Calculated properties

Q: What does r²SCAN give for BaGa2Se4 (Cccm)?
A: The implicit (volume expansion) part of the temperature derivative of the energy gap at 300 K is 0.06 meV/K, the lattice expansion contribution to the zero-point renormalization of the band gap is 4 meV and the thermal expansion contribution to the band gap renormalization at 300 K (including zero-point expansion) is 19 meV.